DFT results

With r2SCAN meta-GGA, we obtain for the 189Os Mössbauer spectrum of Li6OsO6 (R-3) an isomer shift δ at the Os site referred to the iridium-189 source of -1.04 mm/s.
Calculations on the 189Os Mössbauer spectrum of Tl2OsBr4Cl2 (C2/m) with r2SCAN+rVV10 yield an isomer shift δ at the Os site referred to the iridium-189 source of 0.97 mm/s.